Ti$_{2}$CoIr$_{3}$ (space group R-3m)
functional: r2SCAN
cell volume V (hexagonal axes, 18 atoms): 265.7 Å³
volume per atom: 14.76 Å³